crystal & functional & a-axis thermal pressure coefficient at room temperature [MPa/K] & b-axis thermal pressure coefficient at room temperature [MPa/K] & ∂P$_c$/∂T at constant strain at room temperature [MPa/K] \\
\hline
beta-AlF$_3$ & r2SCAN & 1.4 & 1.6 & 1.8 \\